compound & space group & theory & lowest optical phonon at the zone centre (negative if imaginary) [cm⁻¹] & mean linear thermal expansion coefficient at 300 K [10⁻⁶/K] & thermal expansion coefficient across the c axis at 300 K [10⁻⁶/K] & thermal expansion coefficient along the c axis at 300 K [10⁻⁶/K] & mean Grüneisen parameter at 300 K & heat capacity at constant pressure at 300 K [J/(mol K)] \\
\hline
Li$_3$Ga$_2$ & #166 & PET-OMAD-S (machine-learned potential) & 135.5 & 30.02 & 28.56 & 32.93 & 1.384 & 114.40 \\